{"formula": "MgCu2TiSe4", "sg": "I-4", "xc": "r2SCAN", "formation energy [eV/atom]": -0.87}